Computed values

Formula & Symmetry & Method & Result \\
\hline
KNa$_{2}$Au$_{3}$P$_{2}$ & R$\bar{3}$m & DFT-PBEsol & cell volume (hexagonal axes, 24 atoms) 543.8 Å³ \\
(N$_{2}$H$_{6}$)(H$_{2}$PO$_{4}$)$_{2}$ & P2$_{1}$/c & r2SCAN+rVV10 & volume of the unit cell 362.6 Å³; number of atoms in the cell 44 \\
Ta$_{4}$NiPd$_{5}$ & Cmmm & DFT-PBEsol & volume of the unit cell (20 atoms) 304.0 Å³ \\
Mg$_{5}$Ni & P4/mmm & PET-MAD-S 1.6 (machine-learned potential) & unit-cell volume 117.1 Å³; number of formula units Z 1 \\
Ag$_{2}$CuCdCl$_{6}$ & P1 & DFT (r2SCAN) & conventional cell volume (10 atoms) 226.6 Å³; volume per atom 22.66 Å³ \\
AlB2-type ScB$_{2}$ & - & DFT (r2SCAN) & cell volume 30.15 Å³; number of atoms in the cell 3 \\
Ta$_{2}$SnO$_{6}$ & C2/m & DFT (r2SCAN) & cell volume V 261.6 Å³; number of formula units Z 2; volume per atom 14.53 Å³ \\
Li$_{2}$HgGeS$_{3}$Se & Cm & hybrid DFT (HSE06) & conventional cell volume 352.8 Å³; number of atoms in the cell 16 \\
BeCd$_{2}$SSe$_{2}$ & Imm2 & PET-OMat-S (machine-learned potential) & conventional cell volume 285.1 Å³; number of formula units Z 2 \\
Li$_{3}$CaGaTe$_{4}$ & P$\bar{4}$3m & DFT-PBEsol & volume of the unit cell (9 atoms) 263.2 Å³ \\
Na2MgCl4 & Cmmm & WC & unit cell volume (14 atoms) 343.1 Å³; volume per atom 24.51 Å³ \\
BaTh(PO4)2 & C2 & DFT (r2SCAN) & unit cell volume 350.2 Å³; number of atoms in the cell 24 \\